Calculated properties

NbNaOCl4 (#5); r²SCAN+rVV10; electron band mass: 2.00 m_e